Computed values

At the SevenNet-l3i5 (machine-learned potential) level, Ba6IrO (P-31m) shows a unit cell volume of 420.6 Å³, a number of atoms in the cell of 8 and a volume per atom of 52.58 Å³. At the DFT (r2SCAN) level, Fe3CoP4 (Pmc21) shows a volume of the unit cell of 180.3 Å³ and a number of formula units Z of 2. At the DFT (r2SCAN) level, Cs2Hg6S7 (P4_2nm) shows a volume of the conventional unit cell of 842.1 Å³, a number of formula units Z of 2 and a volume per atom of 28.07 Å³. At the DFT (r2SCAN) level, Ba4H4AtCl3 (I4mm) shows a cell volume (24 atoms) of 617.3 Å³. At the r²SCAN+rVV10 level, NaCl-type SnSe shows a conventional cell volume (Z = 4) of 215.2 Å³ and a volume per atom of 26.90 Å³. At the DFT (r2SCAN) level, CaLuIO6 (P-31c) shows a cell volume V (18 atoms) of 248.8 Å³ and a volume per atom of 13.82 Å³. At the DFT-LDA level, SiSn (P-6m2) shows a unit cell volume of 104.6 Å³ and a number of formula units Z of 2. According to mBEEF, Ba4O3 (P-43m) has a unit cell volume of 221.5 Å³, a number of formula units Z of 1 and a volume per atom of 31.64 Å³. According to MACE-MPA-0 (machine-learned potential), cotunnite HfO2 (Pnma) has a unit cell volume (12 atoms) of 121.3 Å³. At the DFT (PBE) level, Tm4FeS6Se (Cm) shows a cell volume V of 511.4 Å³, a number of formula units Z of 2 and a volume per atom of 21.31 Å³. At the GFN1-xTB (tight binding) level, B3N2As (I-4m2) shows a cell volume of 99.00 Å³ and a number of atoms in the cell of 12. At the DFT (r2SCAN) level, VCr4Ir5 (P4/mmm) shows a conventional cell volume of 136.4 Å³ and a number of formula units Z of 1. At the DFT (r2SCAN) level, La2P4O13 (C222_1) shows a volume of the unit cell (Z = 4) of 1176 Å³ and a volume per atom of 15.47 Å³. At the PET-OMat-S (machine-learned potential) level, NiAu3Al8 (Pm-3m) shows a cell volume V (Z = 1) of 212.3 Å³ and a volume per atom of 17.69 Å³. According to DFT (PBEsol), CrB-type YGe (Cmcm) has a volume of the unit cell (Z = 4) of 176.1 Å³. According to DFT (r2SCAN), GeSi7C2 (R3m) has a cell volume V (hexagonal axes, 30 atoms) of 492.3 Å³. According to DFT (PBEsol), Pt2Al3 (P-3m1) has a cell volume V of 79.34 Å³ and a number of formula units Z of 1. According to DFT (PBEsol), ZrTa7Si8 (Pmmm) has a unit cell volume of 250.9 Å³, a number of formula units Z of 1 and a volume per atom of 15.68 Å³. According to hybrid DFT (HSE06), Ga5AlN6 (Cmmm) has a cell volume V (24 atoms) of 219.5 Å³. According to r²SCAN+rVV10, NaAgIn2S4 (I-4) has a conventional cell volume (Z = 2) of 403.5 Å³. At the PET-MAD-S 1.6 (machine-learned potential) level, CdSnZn2Te4 (C2/m) shows a unit cell volume (Z = 2) of 425.4 Å³. According to r²SCAN+rVV10, BaMgZr2S6 (P-31m) has a unit cell volume of 265.1 Å³ and a number of atoms in the cell of 10. At the DFT (r2SCAN) level, Zr2Rh5Si3 (Cmc2_1) shows a conventional cell volume of 596.8 Å³ and a number of atoms in the cell of 40. According to DFT (PBEsol), Nb4RuAlC2 (P-6m2) has a conventional cell volume (8 atoms) of 111.3 Å³.